Computed values

At the MACE-MPA-0 (machine-learned potential) level, Ba₂IrO₄ (I4/mmm, tetragonal) shows a conventional cell volume of 223.6 Å³ and a number of atoms in the cell of 14.
According to r²SCAN+rVV10, tin telluride (I4/mmm, tetragonal) has a conventional cell volume (Z = 4) of 262.3 Å³.
At the DFT-r2SCAN level, Sr₂H₂(BH₄)I (R3m, rhombohedral) shows a conventional cell volume (hexagonal axes) of 507.3 Å³ and a number of atoms in the cell of 30.
According to MACE-MPA-0 (machine-learned potential), Mn₂Ge (P6₃/mmc, hexagonal) has a conventional cell volume (Z = 2) of 78.11 Å³.
According to MACE-MPA-0 (machine-learned potential), V3Re4Si (Pmmm) has a conventional cell volume (8 atoms) of 110.1 Å³.
According to GAM, WMo₃ (Cmmm, orthorhombic) has a conventional cell volume of 126.3 Å³ and a number of formula units Z of 2.
At the DFT-r2SCAN level, CsNaNpS₃ (Cmcm, orthorhombic) shows a conventional cell volume of 705.4 Å³ and a number of formula units Z of 4.
At the Stillinger-Weber (force field) level, ZnHg₃S₄ (P-43m, cubic) shows a conventional cell volume (8 atoms) of 190.1 Å³ and a volume per atom of 23.76 Å³.
At the r²SCAN+D3(BJ) level, InBrI₂ (Cm, monoclinic) shows a conventional cell volume (8 atoms) of 333.5 Å³.
At the r²SCAN+rVV10 level, Bi2RuSbO6(SeO4)2 (P-31c) shows a conventional cell volume (Z = 2) of 564.0 Å³.
At the DFT-r2SCAN level, Mg₂Ag₂Zn₁₅ (R-3m, rhombohedral) shows a conventional cell volume (hexagonal axes) of 884.1 Å³, a number of formula units Z of 3 and a volume per atom of 15.51 Å³.
At the PET-OMat-S (machine-learned potential) level, Ti7MnB8 (Cm) shows a conventional cell volume (32 atoms) of 329.5 Å³ and a volume per atom of 10.30 Å³.
According to DFT (LDA), TlNaI₂ (P4/mmm, tetragonal) has a conventional cell volume of 128.6 Å³ and a number of atoms in the cell of 4.
According to DFT-PBE, Ba2HfNbO6 (P4/mmm) has a conventional cell volume of 145.1 Å³, a number of atoms in the cell of 10 and a volume per atom of 14.51 Å³.
At the DFT-r2SCAN level, Na₂MgSiO₄ (Pc, monoclinic) shows a conventional cell volume (16 atoms) of 201.3 Å³.
At the DFT-r2SCAN level, In₃AlAs₄ (Cc, monoclinic) shows a conventional cell volume of 862.2 Å³, a number of formula units Z of 4 and a volume per atom of 26.94 Å³.
At the DFT-r2SCAN level, LuSeF (Cmcm) shows a conventional cell volume of 246.3 Å³ and a number of atoms in the cell of 12.
At the PET-MAD-S 1.6+D3(BJ) (machine-learned potential) level, In₃Ga₃WO₁₂ (R3, rhombohedral) shows a conventional cell volume (hexagonal axes) of 639.5 Å³, a number of formula units Z of 3 and a volume per atom of 11.22 Å³.
At the BLYP level, LiZrCu₄ (F-43m, cubic) shows a conventional cell volume of 349.4 Å³, a number of formula units Z of 4 and a volume per atom of 14.56 Å³.
According to r²SCAN+rVV10, HfTaSe4 (P3m1) has a conventional cell volume of 143.9 Å³, a number of formula units Z of 1 and a volume per atom of 23.99 Å³.
According to MACE-MPA-0 (machine-learned potential), LuAP (R3m, rhombohedral) has a conventional cell volume (hexagonal axes, 15 atoms) of 170.7 Å³.
According to DFT-r2SCAN, AgGa₂AsS₂ (Cmc2₁, orthorhombic) has a conventional cell volume (24 atoms) of 528.5 Å³.
According to SevenNet-0 (machine-learned potential), V₇Cr (P-4m2, tetragonal) has a conventional cell volume of 106.6 Å³ and a number of atoms in the cell of 8.
At the r²SCAN+rVV10 level, ZrNiBeZn (F-43m, cubic) shows a conventional cell volume (16 atoms) of 212.6 Å³.